First-principles data

Q: What does PBEsol+DMFT give for FeIr3 (Pm-3m) (constrained to the UIr3 lattice)?
A: The largest screened d-shell local moment in the paramagnetic phase is 2.561 μB and the max. instantaneous d moment is 2.845 μB.

Task: estimate the r²SCAN+U result for MgMnSiO4 (Pnma).
Answer: root-mean-square displacement of Mg along one axis at 298 K 0.076 Å, root-mean-square displacement of Mn along one axis at 298 K 0.076 Å, root-mean-square displacement of Si along one axis at 298 K 0.063 Å and root-mean-square displacement of O along one axis at 298 K 0.077 Å

Q: What does r2SCAN give for KSc(SO4)2 (C2/m)?
A: The formation energy relative to the convex hull is 0.0 meV atom⁻¹, the cohesive energy is 5.00 eV/atom and the crystal density is 2.58 g cm⁻³.
Measurements on it find a density of 2.58 g/cm³ (monoclinic, KFe(SO4)2 type, X-ray density).

Q: What does r²SCAN+rVV10 and r²SCAN give for LiBaAs (P-6m2)?
A: The elastic stiffness constant C11 is 80.5 GPa, the elastic stiffness constant C12 is 21.8 GPa, the elastic stiffness constant C13 is 13.5 GPa, the elastic stiffness constant C33 is 85.2 GPa and the elastic stiffness constant C44 is 19.2 GPa.

Task: estimate the r²SCAN+rVV10 result for Ag2CdP2S6 (C2/c) (300 K).
Answer: a-axis lattice thermal conductivity 1.5 W m-1 K-1

Q: What does HSE06 give for PrP5 (praseodymium pentaphosphide) (P21/m)?
A: The Seebeck coefficient along the maximum-conductivity direction at zero doping and T = 300 K is -55 μV/K, the Seebeck coefficient along the maximum-conductivity direction at zero doping and T = 600 K is -75 μV/K, the Seebeck coefficient along the maximum-conductivity direction at zero doping and T = 900 K is -82 μV/K, the S (undoped, second-best conducting axis, 300 K) is -654 μV/K, the S (undoped, second-best conducting axis, 600 K) is -395 μV/K and the S (undoped, second-best conducting axis, 900 K) is -299 μV/K.

Q: What does mTASK give for VCo (Pm-3m)?
A: The magnetic moment per atom is 1.01 μ_B/atom.

Q: What does r²SCAN+rVV10 give for I4/mcm CuAl2(211) on I41md NbP(103)?
A: The work of separation (WoS) is 2.31 J/m², the closest atomic contact across the interface is 2.24 Å and the work function of CuAl2 minus that of NbP is -0.73 eV.